silicon-nitrogen-oxygen glass (40 at.% Si, 40 at.% N and 20 at.% O), cadmium-on-silicon substitution (CdSi); HSE06 (remark: this method missed its lab check in oxides; a learned potential made the glass); trap level σ over sites (vertical transition -1 → -2, energies from Ev) 0.73 eV
amorphous La2O3, Yb on La's site; HSE06 (remark: this method missed its lab check; a learned potential made the glass; often inside a band); trap level σ over sites (vertical transition 0 → -1, energies from Ev) 0.20 eV